First-principles data

We ran r2SCAN on Sc3Se3S (I4132) and found that its total spin moment is 0.00 μB/formula unit.
When hexagonal Zr3Al (No. 194) is calculated with r2SCAN, the total spin moment is 0.00 μB/formula unit.
We ran r2SCAN+U on triclinic Ag6Cu3F14 (No. 1) and found that its total spin moment is 5.00 μB/formula unit.
When orthorhombic CuMnO3F (No. 74) is calculated with r2SCAN+U, the total spin moment is 0.00 μB/formula unit.
When tetragonal CuMnVF6 (No. 102) is calculated with MS2 (remark: another spin order may be lower), the total spin moment is 7.43 μB/formula unit.
When tetragonal Sm5Co7BH9 (No. 129) is calculated with revTPSS (remark: 4f moments left out; the magnetic order is undecided), the total spin moment is 10.08 μB/formula unit.
We ran r2SCAN+rVV10 on monoclinic Na2UPu2S6 (No. 12) and found that its total spin moment is 12.00 μB/formula unit.
We ran r2SCAN on tetragonal CrN (chromium nitride) (No. 87) and found that its total spin moment is 0.00 μB/formula unit.
We ran r2SCAN on rhombohedral Ta2Nb2C3 (No. 166) and found that its total spin moment is 0.00 μB/formula unit.
When rhombohedral Mg3Ga2Te4O18 (No. 155) is calculated with r2SCAN, the total spin moment is 0.00 μB/formula unit.
When trigonal RbCrMo2O8 (No. 147) is calculated with r2SCAN+rVV10 (remark: the magnetic order is undecided), the total spin moment is 3.0 μB/formula unit.
When tetragonal MnFe2Ni (No. 99) is calculated with LAK (remark: another spin order may be lower), the total spin moment is 10.03 μB/formula unit.